Simulation summary

Formula & Space group & Case & Method & max. power factor/τ (T = 300 K) [×10¹⁰ W/(m K² s)] & max. power factor/τ (T = 600 K) [×10¹⁰ W/(m K² s)] & max. power factor/τ (T = 900 K) [×10¹⁰ W/(m K² s)] \\
\hline
rhombohedral Ba$_{2}$BiSbO$_{6}$ & - & hole transport & HSE06 + SOC & 25 & 51 & 70 \\
SrLaScO$_{4}$ & Cmc2$_{1}$ & hole transport & r²SCAN + SOC & 9.7 & 20 & 23 \\